Computed values

Formula, Theory, Remark, Result
CuAu(101)–W-terminated WC(0001) interface, r2SCAN+rVV10, -, W_sep 3.95 J m⁻²; work of adhesion (lesser of the work of separation and twice the metal surface energy) 2.81 J m⁻²; contact angle (CA) 0 °; metal–substrate distance 2.23 Å
"cubic NaF(100) on top of cubic KCl(100), fit 2", r2SCAN+rVV10, -, W_sep 0.215 J m⁻²; shortest film–substrate distance 2.88 Å; interface dipole potential step ΔV 0.226 eV
Fm-3m Rb2Se(110) on P-4m2 AlInAs2(112) [zincblende (110)], r2SCAN+rVV10, -, W_sep 0.71 J m⁻²; shortest film–substrate distance 2.40 Å; interface dipole potential step ΔV -2.51 eV
hexagonal Pd2Si(11-21) on top of tetragonal FePt(101), r2SCAN+rVV10, -, W_sep 3.34 J m⁻²; shortest film–substrate distance 2.34 Å; Φ(Pd2Si) − Φ(FePt) 0.28 eV
Fm-3m NaCl(110) on F-43m BeS(110), r2SCAN+rVV10, -, W_sep 0.316 J m⁻²; shortest film–substrate distance 2.04 Å; interface dipole potential step ΔV -0.772 eV
tetragonal Ta4N5(001) on top of cubic RuSi(100), r2SCAN+rVV10, this method failed a lab check: work of separation, W_sep 2.91 J m⁻²
monoclinic Zn3Mo2O9(001) on top of monoclinic LuTaO4(010), r2SCAN+rVV10, -, W_sep 1.14 J m⁻²; shortest film–substrate distance 2.23 Å; interface dipole potential step ΔV -0.760 eV
Pca21 HfO2(210) on Cm ScAl3N4(010) [wurtzite (11-20)], r2SCAN+rVV10, -, W_sep 2.05 J m⁻²; shortest film–substrate distance 1.81 Å; interface dipole potential step ΔV 0.145 eV
monoclinic HfSe3(001) on top of monoclinic Al2O3(100), r2SCAN+rVV10, -, W_sep 0.329 J m⁻²; shortest film–substrate distance 3.25 Å; interface dipole potential step ΔV -0.229 eV
CaCu5-type ThIr5(0001) on top of rhombohedral ZnTiO3(0001), r2SCAN+rVV10, this method failed a lab check: work of separation, W_sep 2.26 J m⁻²
P63/mmc Pt2Si3(0001) on Pbam Ru5Si3(010), r2SCAN+rVV10, -, W_sep 3.44 J m⁻²; shortest film–substrate distance 2.32 Å; Φ(Pt2Si3) − Φ(Ru5Si3) 0.05 eV
P21/c La2Si2O7(001) on I-42d CaGeN2(101), r2SCAN+rVV10, -, W_sep 2.40 J m⁻²; shortest film–substrate distance 1.91 Å; interface dipole potential step ΔV 0.46 eV
orthorhombic Sb2Se3(100) on top of cubic La2O3(110), r2SCAN+rVV10, -, W_sep 0.61 J m⁻²; shortest film–substrate distance 1.99 Å; interface dipole potential step ΔV 1.92 eV
Al(111)–AlN(11−20) interface, r2SCAN+rVV10, this method failed its lab check, W_sep 1.73 J m⁻²; work of adhesion (lesser of the work of separation and twice the metal surface energy) 1.73 J m⁻²; contact angle (CA) 47 °
Pm-3m PdCu3(110) on P4/nmm TaMoN(001), r2SCAN+rVV10, -, W_sep 2.10 J m⁻²; shortest film–substrate distance 2.19 Å; Φ(PdCu3) − Φ(TaMoN) 1.72 eV
Rh(001)–Pd-terminated PdCoO2(0001) interface, r2SCAN+rVV10, -, W_sep 4.72 J m⁻²; work of adhesion (lesser of the work of separation and twice the metal surface energy) 4.72 J m⁻²; contact angle (CA) 58 °; metal–substrate distance 2.13 Å
kesterite Cu2ZnSnS4(100) on top of orthorhombic Ta3N5(110), r2SCAN+rVV10, -, W_sep 0.774 J m⁻²; shortest film–substrate distance 1.72 Å; interface dipole potential step ΔV 0.667 eV
cubic Nb3Pt(110) on top of cubic VN(100), r2SCAN+rVV10, -, W_sep 3.85 J m⁻²; shortest film–substrate distance 2.00 Å; Φ(Nb3Pt) − Φ(VN) 0.299 eV
cubic ScF3(100) on top of tetragonal PrSF(001), r2SCAN+rVV10, -, W_sep 0.83 J m⁻²; shortest film–substrate distance 2.24 Å; interface dipole potential step ΔV 1.79 eV
Cr(110)–SrO(001) interface, r2SCAN+rVV10, this method failed a lab check: a work of adhesion's change between two substrates, W_sep 1.18 J m⁻²; work of adhesion (lesser of the work of separation and twice the metal surface energy) 1.18 J m⁻²; contact angle (CA) 129 °
tetragonal FePt(101) on top of trirutile MgSb2O6(001), r2SCAN+rVV10, this method failed a lab check: work of separation, W_sep 2.71 J m⁻²
rock-salt LaBi(100) on top of cubic Li3Sb(100), r2SCAN+rVV10, this method failed a lab check: work of separation, W_sep 1.16 J m⁻²
hexagonal Hf(10-11) on top of tetragonal TiAl3(101), r2SCAN+rVV10, -, W_sep 3.51 J m⁻²; shortest film–substrate distance 2.64 Å; Φ(Hf) − Φ(TiAl3) -0.374 eV
Tl(0001) on B2O3(01−11) (trigonal boria structure), r2SCAN+rVV10, this method failed a lab check: a work of adhesion's change between two substrates, W_sep 0.28 J m⁻²; work of adhesion (lesser of the work of separation and twice the metal surface energy) 0.28 J m⁻²; contact angle (CA) 114 °
P6/mmm YSi2(11-20) on P63/mmc Ru(0001), r2SCAN+rVV10, -, W_sep 3.59 J m⁻²; shortest film–substrate distance 2.37 Å; Φ(YSi2) − Φ(Ru) -1.31 eV
cubic ScPd3(110) on top of hexagonal CaIn2P2(10-10), r2SCAN+rVV10, this method failed a lab check: work of separation, W_sep 2.54 J m⁻²
P6/mmm YSi2(11-20) on C2/c BeP2(110), r2SCAN+rVV10, this method failed a lab check: work of separation, W_sep 0.87 J m⁻²
fluorite CaF2(111) on top of cubic ScN(100), r2SCAN+rVV10, -, W_sep 0.73 J m⁻²; shortest film–substrate distance 2.24 Å; interface dipole potential step ΔV -0.42 eV
cubic FeCo(110) on top of cubic SiC2N4(110), r2SCAN+rVV10, this method failed a lab check: work of separation, W_sep 0.978 J m⁻²
B2 VTc(110) on top of rhombohedral RbSmS2(10-14), r2SCAN+rVV10, this method failed a lab check: work of separation, W_sep 1.54 J m⁻²
perovskite Ti3AlC(100) on top of cubic TaC(100), r2SCAN+rVV10, -, W_sep 2.97 J m⁻²; shortest film–substrate distance 1.45 Å; Φ(Ti3AlC) − Φ(TaC) 0.686 eV
W(110)–PtSi(011) interface, r2SCAN+rVV10, -, W_sep 3.79 J m⁻²; work of adhesion (lesser of the work of separation and twice the metal surface energy) 3.79 J m⁻²; contact angle (CA) 92 °; metal–substrate distance 1.89 Å